Simulation summary

Crystal & Space group & System & Method & Remark & Result \\
\hline
cubic ZnTe & - & vacancy–vacancy complex (VZn–VZn) & HSE06 & the host may rearrange around v_Zn–v_Zn(0); v_Zn–v_Zn can rearrange into a lower defect & E_bind (positive = bound) for E_F at the VBM 1.07 eV; E_bind (positive = bound) for neutral pair from neutral constituents 1.07 eV \\
HoCoC2 & Amm2, orthorhombic & - & r2SCAN & metallic, and in good metals electrons carry most of the heat & electronic heat conductivity λ_e at room temperature by the Wiedemann–Franz–Lorenz law 13 W m⁻¹ K⁻¹; B/G 1.75; longitudinal acoustic velocity 6.10 km s⁻¹; shear sound velocity 3.47 km s⁻¹; average sound velocity 3.86 km s⁻¹; Θ_D 506 K; κ_ph,min 1.4 W m⁻¹ K⁻¹ \\